Within r2SCAN meta-GGA, hexagonal Al3 Mn1 Nb2 in P6₃/mmc, hexagonal is found to have a mean atoms-in-molecules (AIM) basin volume for Nb of 17.6 Å^3, a mean atoms-in-molecules (AIM) basin volume for Mn of 18.1 Å^3 and a mean atoms-in-molecules (AIM) basin volume for Al of 13.3 Å^3.
Within r2SCAN+rVV10, Ba8P5I in I-4 is found to have a mean atoms-in-molecules (AIM) basin volume for Ba of 28.7 Å^3, a mean atoms-in-molecules (AIM) basin volume for P of 40.8 Å^3 and a mean atoms-in-molecules (AIM) basin volume for I of 45.1 Å^3.
monoclinic lead(II) arsenite in P2₁/c, monoclinic was studied in r2SCAN meta-GGA, where its mean atoms-in-molecules (AIM) basin volume for Pb equals 24.8 Å^3, its mean atoms-in-molecules (AIM) basin volume for As equals 18.6 Å^3 and its mean atoms-in-molecules (AIM) basin volume for O equals 15.0 Å^3.
rhombohedral La1 Mg1 Pd4 Sn2 in R-3m, rhombohedral was studied in r2SCAN meta-GGA, where its mean atoms-in-molecules (AIM) basin volume for La equals 22.5 Å^3, its mean atoms-in-molecules (AIM) basin volume for Mg equals 5.3 Å^3, its mean atoms-in-molecules (AIM) basin volume for Pd equals 22.0 Å^3 and its mean atoms-in-molecules (AIM) basin volume for Sn equals 20.6 Å^3.